Simulation summary

When Al$_3$In (Pm$\bar{3}$m) is calculated with SevenNet-0 (machine-learned potential), the conventional cell volume (4 atoms) is 77.77 Å³ and the volume per atom is 19.44 Å³.
When zircon-type hafnium silicate is calculated with PBE0, the conventional cell volume is 259.0 Å³ and the number of atoms in the cell is 24.
We ran r2SCAN meta-GGA on half-Heusler LiMgBi and found that its conventional cell volume (12 atoms) is 311.3 Å³ and its volume per atom is 25.94 Å³.
When Zn4TeSSe2 (P3m1, no. 156) is calculated with PET-OMAD-S (machine-learned potential), the conventional cell volume is 550.2 Å³, the number of formula units Z is 3 and the volume per atom is 22.92 Å³.
When CdIn$_4$As$_4$Se (R3m) is calculated with PET-OMAD-S (machine-learned potential), the conventional cell volume (hexagonal axes) is 848.5 Å³ and the number of atoms in the cell is 30.
We ran HSE06+D3(BJ) on Zr$_3$TiP$_2$Te$_4$ (Pm) and found that its conventional cell volume is 222.7 Å³ and its number of formula units Z is 1.
We ran SevenNet-0 (machine-learned potential) on Mn$_2$Rh$_4$AlSi (P4/mmm) and found that its conventional cell volume (8 atoms) is 109.5 Å³.
We ran HSE06+D3(BJ) on Al$_2$Sn$_2$Si$_2$O$_{11}$ (P$\bar{1}$) and found that its conventional cell volume (Z = 1) is 237.5 Å³.
When Cu2ZnSnS4 (I-4) is calculated with HSE06+D3, the conventional cell volume (Z = 2) is 309.6 Å³.
When Rb$_2$TlGaTe$_4$ (C2/c) is calculated with r2SCAN meta-GGA, the conventional cell volume is 2608 Å³ and the number of atoms in the cell is 64.
We ran r2SCAN+rVV10 on YSe2 (P4/nmm) and found that its conventional cell volume (6 atoms) is 136.0 Å³.
When Sn2PbSSeTe (I4mm) is calculated with r2SCAN meta-GGA, the conventional cell volume (12 atoms) is 351.8 Å³.
When MgY$_2$In (Immm) is calculated with PET-OMat-S (machine-learned potential), the conventional cell volume (Z = 2) is 212.9 Å³.
We ran PET-OMAD-S (machine-learned potential) on Sc3ZrIn2C2 (P-3m1) and found that its conventional cell volume is 288.3 Å³ and its number of atoms in the cell is 16.
We ran r2SCAN+D4 on Cd$_3$ZnSTe$_3$ (R3m) and found that its conventional cell volume (hexagonal axes, 24 atoms) is 733.3 Å³.
When Eu(OH)Br·2H$_2$O (P4/nmm) is calculated with r2SCAN+rVV10, the conventional cell volume (20 atoms) is 213.8 Å³.
When Sc$_3$Cu$_2$Ga (P$\bar{3}$m1) is calculated with r2SCAN meta-GGA, the conventional cell volume is 211.0 Å³, the number of atoms in the cell is 12 and the volume per atom is 17.58 Å³.
We ran MACE-MPA-0 (machine-learned potential) on L12 Pt$_3$Fe (remark: not the ground state) and found that its conventional cell volume (Z = 1) is 59.82 Å³.
When manganese phosphorus trisulfide (C2/m) is calculated with r2SCAN meta-GGA, the conventional cell volume is 429.8 Å³, the number of atoms in the cell is 20 and the volume per atom is 21.49 Å³.
We ran SCAN+rVV10 on manganese ditelluride (P$\bar{3}$m1) and found that its conventional cell volume is 77.28 Å³ and its number of atoms in the cell is 3.
When MnHfH$_6$ (R$\bar{3}$m) is calculated with DFT (PBEsol), the conventional cell volume (hexagonal axes, Z = 3) is 152.1 Å³ and the volume per atom is 6.339 Å³.
When TaMo$_2$Pt (Ama2) is calculated with r2SCAN meta-GGA, the conventional cell volume (Z = 4) is 257.2 Å³ and the volume per atom is 16.07 Å³.
We ran PET-OMat-S+D3(BJ) (machine-learned potential) on C$_4$Cl$_3$CoO$_4$Si (R3) and found that its conventional cell volume (hexagonal axes) is 748.4 Å³, its number of formula units Z is 3 and its volume per atom is 19.19 Å³.
When MgRuRhSi (F-43m) is calculated with r2SCAN meta-GGA, the conventional cell volume (Z = 4) is 209.6 Å³.